DFT results

| compound | symmetry | theory | remark | result |
|---|---|---|---|---|
| AlB2-type YB2 | - | AM05 | - | unit cell volume 35.39 Å³; number of formula units Z 1 |
| monoclinic Pd2IBr3 | Cc | HSE06+D3 | - | unit cell volume 628.8 Å³; number of formula units Z 4 |
| Mn3FeZn2Al2 | Fmmm | optPBE-vdW | - | cell volume V (Z = 4) 423.5 Å³ |
| CaPdAl2Si | Fmm2 | HSE | - | cell volume 370.3 Å³; number of formula units Z 4 |
| monoclinic GaAlS3 | Cc | r2SCAN+rVV10 | - | unit-cell volume (20 atoms) 428.4 Å³ |
| orthorhombic VOCl | Pmmn | r2SCAN+D3(BJ) | - | unit-cell volume 97.81 Å³; number of formula units Z 2; volume per atom 16.30 Å³ |
| tetragonal Fe2Ru9Cu | P4/mmm | r²SCAN | doubtful | cell volume 159.3 Å³; number of formula units Z 1; volume per atom 13.28 Å³ |
| tetragonal Nb2W | I4/mmm | mBEEF | - | unit cell volume 100.3 Å³; number of atoms in the cell 6 |
| monoclinic Sr3Pd2Sn3 | C2/m | PET-MAD-S 1.6 (machine-learned potential) | - | conventional cell volume (Z = 2) 451.9 Å³ |
| tetragonal IrNiSi | P42/mmc | MACE-MPA-0 (machine-learned potential) | - | unit cell volume 83.01 Å³; number of atoms in the cell 6 |
| monoclinic Rb3Cu2Cl9 | C2/c | HSE | - | volume of the conventional unit cell 1602 Å³; number of atoms in the cell 56 |
| rhombohedral GaAl2BAs4 | R3m | PET-OMat-S (machine-learned potential) | - | unit cell volume (hexagonal axes) 509.2 Å³; number of atoms in the cell 24; volume per atom 21.22 Å³ |